Calculated properties

We ran DFT (r2SCAN) on Sc5ZrIr4 in P4/mmm and found that its reflectance (450 nm) is 41 %, its reflectance (550 nm) is 54 %, its reflectance (633 nm) is 60 % and its reflectance (650 nm) is 61 %.

When Hf6Rh5Zn in Immm, No. 71 is calculated with DFT (r2SCAN), the reflectance (450 nm) is 35 %, the reflectance (550 nm) is 43 %, the reflectance (633 nm) is 55 % and the reflectance (650 nm) is 57 %.

We ran DFT (r2SCAN) on Ca2CuIrN2 in Pmmm, No. 47 and found that its reflectance (450 nm) is 35 %, its reflectance (550 nm) is 39 %, its reflectance (633 nm) is 43 % and its reflectance (650 nm) is 43 %.

We ran DFT (r2SCAN) on ScCu5Au6 in Cmmm and found that its reflectance (450 nm) is 58 %, its reflectance (550 nm) is 56 %, its reflectance (633 nm) is 61 % and its reflectance (650 nm) is 62 %.

We ran DFT (r2SCAN) on Ti3CoPt2 in P4/mmm, No. 123 and found that its reflectance (450 nm) is 47 %, its reflectance (550 nm) is 51 %, its reflectance (633 nm) is 57 % and its reflectance (650 nm) is 58 %.

When GdOs2Al2B in P4/mmm, No. 123 is calculated with DFT (r2SCAN), the reflectance (450 nm) is 34 %, the reflectance (550 nm) is 40 %, the reflectance (633 nm) is 45 % and the reflectance (650 nm) is 45 %.

When Ti2WGe6 in C222, No. 21 is calculated with DFT (r2SCAN), the reflectance (450 nm) is 54 %, the reflectance (550 nm) is 56 %, the reflectance (633 nm) is 55 % and the reflectance (650 nm) is 55 %.

When Sr3Mg7Ag2 in R-3m, No. 166 is calculated with DFT (r2SCAN), the reflectance (450 nm) is 64 %, the reflectance (550 nm) is 69 %, the reflectance (633 nm) is 78 % and the reflectance (650 nm) is 80 %.

When TaNbGaB in P-3m1, No. 164 is calculated with DFT (r2SCAN), the reflectance (450 nm) is 45 %, the reflectance (550 nm) is 46 %, the reflectance (633 nm) is 48 % and the reflectance (650 nm) is 48 %.

We ran DFT (r2SCAN) on ThRu3B2 in P6/mmm, No. 191 and found that its reflectance (450 nm) is 45 %, its reflectance (550 nm) is 50 %, its reflectance (633 nm) is 47 % and its reflectance (650 nm) is 46 %.

When Mg4PtZn3 in P4/mmm is calculated with DFT (r2SCAN), the reflectance (450 nm) is 80 %, the reflectance (550 nm) is 82 %, the reflectance (633 nm) is 85 % and the reflectance (650 nm) is 84 %.

When LaPd4Cu2 in I4/mmm, No. 139 is calculated with DFT (r2SCAN), the reflectance (450 nm) is 48 %, the reflectance (550 nm) is 51 %, the reflectance (633 nm) is 53 % and the reflectance (650 nm) is 53 %.

When Zr6GaBi in Pm-3 is calculated with DFT (r2SCAN), the reflectance (450 nm) is 50 %, the reflectance (550 nm) is 57 %, the reflectance (633 nm) is 57 % and the reflectance (650 nm) is 57 %.

We ran r2SCAN+rVV10 on Y3Te4 in Pbam and found that its reflectance (450 nm) is 34 %, its reflectance (550 nm) is 29 %, its reflectance (633 nm) is 22 % and its reflectance (650 nm) is 21 %.

When Sc2AgAl3 in P-6m2 is calculated with DFT (r2SCAN), the reflectance (450 nm) is 38 %, the reflectance (550 nm) is 51 %, the reflectance (633 nm) is 59 % and the reflectance (650 nm) is 59 %.

We ran DFT (r2SCAN) on La2Pt4SnGe3 in P-4m2, No. 115 and found that its reflectance (450 nm) is 40 %, its reflectance (550 nm) is 46 %, its reflectance (633 nm) is 52 % and its reflectance (650 nm) is 53 %.

We ran DFT (r2SCAN) on Mn4ZnSiC2 in P-6m2 and found that its reflectance (450 nm) is 49 %, its reflectance (550 nm) is 56 %, its reflectance (633 nm) is 54 % and its reflectance (650 nm) is 54 %.

We ran DFT (r2SCAN) on BaPd2Ge in R-3m and found that its reflectance (450 nm) is 44 %, its reflectance (550 nm) is 51 %, its reflectance (633 nm) is 46 % and its reflectance (650 nm) is 47 %.

When Ba2Pd6GaGe in C2/m is calculated with DFT (r2SCAN), the reflectance (450 nm) is 55 %, the reflectance (550 nm) is 51 %, the reflectance (633 nm) is 49 % and the reflectance (650 nm) is 49 %.

We ran DFT (r2SCAN) on TiMoRh6 in P4/mmm, No. 123 and found that its reflectance (450 nm) is 73 %, its reflectance (550 nm) is 70 %, its reflectance (633 nm) is 69 % and its reflectance (650 nm) is 69 %.

We ran DFT (r2SCAN) on Ni5Pd3 in P4/mmm, No. 123 and found that its reflectance (450 nm) is 67 %, its reflectance (550 nm) is 68 %, its reflectance (633 nm) is 71 % and its reflectance (650 nm) is 72 %.

When La2Cu4ZnSi3 in P-4m2 is calculated with DFT (r2SCAN), the reflectance (450 nm) is 47 %, the reflectance (550 nm) is 44 %, the reflectance (633 nm) is 47 % and the reflectance (650 nm) is 48 %.

We ran DFT (r2SCAN) on RbCdIn6 in P4/mmm, No. 123 and found that its reflectance (450 nm) is 64 %, its reflectance (550 nm) is 65 %, its reflectance (633 nm) is 67 % and its reflectance (650 nm) is 67 %.

When CrCoRh4Ga2 in P4/mmm is calculated with DFT (r2SCAN), the reflectance (450 nm) is 50 %, the reflectance (550 nm) is 54 %, the reflectance (633 nm) is 56 % and the reflectance (650 nm) is 57 %.